Calculated properties

Sr$_{2}$OTe [P4/nmm, no. 129] / r²SCAN+rVV10, harmonic / maximum phonon energy ħω_max (r²SCAN) 471 1/cm / lattice vibrational entropy (r2SCAN, T = 298 K) 145.6 J/(mol K) / max. imag. phonon freq. (r2SCAN, listed as negative, 0 if none) 0 1/cm / square root of the one-axis MSD of tellurium atoms at 0 K calculated with the r²SCAN functional 0.0413 angstrom / Te phonon band center from r2SCAN 86 1/cm / tellurium mean force constant ⟨F⟩ calculated with r2SCAN 61 N/m
Ag$_{4}$Cl$_{2}$F$_{3}$ [C2/c, no. 15] / r²SCAN / energy above hull (E$_{hull}$) 44 meV per atom / cohesive energy 2.80 eV per atom / total density of states (TDOS) at E$_{F}$ 0.29 per eV per atom / bare Sommerfeld coefficient 6.21 mJ/(mol K²) / density ρ 5.22 g/cm³
Zr$_{3}$Fe$_{7}$Co$_{2}$ [R-3m, no. 166] / r²SCAN / energy above hull (E$_{hull}$) 63 meV per atom / cohesive energy 5.08 eV per atom / total density of states (TDOS) at E$_{F}$ 0.76 per eV per atom / bare Sommerfeld coefficient 21.6 mJ/(mol K²) / density ρ 7.66 g/cm³
ScRhGe [P-62m, no. 189] / r²SCAN / energy above hull (E$_{hull}$) 0.0 meV per atom / cohesive energy 5.50 eV per atom / total density of states (TDOS) at E$_{F}$ 0.34 per eV per atom / bare Sommerfeld coefficient 2.37 mJ/(mol K²) / density ρ 7.44 g/cm³
SnHfO$_{3}$ [P2$_{1}$/m, no. 11] / r²SCAN / lowest optical-branch frequency at the BZ center (negative for an imaginary mode) 76.83 1/cm / average linear thermal expansion coefficient at room temperature 8.164 ppm/K / mode-averaged Grüneisen parameter at room temperature 0.988 / C$_{p}$ at room temperature 100.40 J/(mol K) / absolute entropy at 298.15 K 111.75 J/(mol K)
Sc$_{2}$Pd$_{2}$In [P4/mbm, no. 127] / r²SCAN / energy above hull (E$_{hull}$) 0.0 meV per atom / cohesive energy 4.60 eV per atom / total density of states (TDOS) at E$_{F}$ 0.43 per eV per atom / bare Sommerfeld coefficient 5.10 mJ/(mol K²) / density ρ 7.31 g/cm³
In$_{5}$Bi$_{3}$ [I4/mcm, no. 140] / r²SCAN+rVV10 / isochoric heat capacity C$_{V}$ at T = 50 K 153.6 J/(mol K) / isochoric heat capacity C$_{V}$ at T = 100 K 185.6 J/(mol K) / isochoric heat capacity C$_{V}$ at T = 200 K 196.0 J/(mol K) / isochoric heat capacity C$_{V}$ at T = 298 K 197.6 J/(mol K) / isochoric heat capacity C$_{V}$ at T = 600 K 199.2 J/(mol K) / isochoric heat capacity C$_{V}$ at T = 1000 K 199.2 J/(mol K)
Sr2Ca6Au [Fm-3m] / r²SCAN / energy above hull (E$_{hull}$) 23 meV per atom / cohesive energy 2.37 eV per atom / total density of states (TDOS) at E$_{F}$ 0.86 per eV per atom / bare Sommerfeld coefficient 18.18 mJ/(mol K²) / density ρ 2.64 g/cm³ / spin-orbit-corrected formation energy per atom -0.208 eV per atom